Within r2SCAN, Ti3Ag2 (space group I4/mmm) is found to have an E_f of 0.00 eV per atom.

tetragonal W3Pt2Ni (space group P4/mmm) was studied in PET-OMat-S (machine-learned potential), where its E_f equals -0.10 eV per atom.

cubic Cu3B7O12 (space group F-43c) was studied in r²SCAN+U, where its E_f equals -2.18 eV per atom.

HfPt6Si4 (space group P-6m2) was studied in r2SCAN, where its E_f equals -0.77 eV per atom.

tetragonal Ca2CuGa7 (space group P4mm) was studied in r2SCAN, where its E_f equals -0.43 eV per atom.

Within PET-OMat-S (machine-learned potential), hexagonal Au5Pt (space group P-62m) is found to have an E_f of 0.01 eV per atom.

tetragonal Fe6SnGe (space group P4/mmm) was studied in PBEsol, where its E_f equals -0.02 eV per atom.

Within r2SCAN, tetragonal Ti2Bi (space group I4/mmm) is found to have an E_f of -0.25 eV per atom.

Within r2SCAN, Li2AlO2F (space group P-3m1) is found to have an E_f of -3.10 eV per atom.

Within PBEsol, rhombohedral Hf2MnOs3 (space group R-3m) is found to have an E_f of -0.40 eV per atom.

trigonal HfNb3Co8 (space group P3m1) was studied in r2SCAN, where its E_f equals -0.11 eV per atom.

Within LDA, LaCd2SiN (space group Cmcm) (remark: doubtful: it includes the strain energy of another functional's geometry) is found to have an E_f of -0.34 eV per atom.